| crystal | symmetry | functional | energy above hull (E_hull) [meV/atom] | cohesive energy Ec [eV atom⁻¹] | N(EF) [per eV per atom] | Sommerfeld constant without mass enhancement [mJ/(mol K²)] | mass per unit volume [g cm⁻³] |
|---|---|---|---|---|---|---|---|
| Fe2Pd9Zn | P4/mmm | r2SCAN | 23 | 4.19 | 0.70 | 19.7 | 10.89 |
| Ag12Zn3Ga | P4/mmm, no. 123 | r2SCAN | 24 | 2.61 | 0.27 | 10.2 | 9.76 |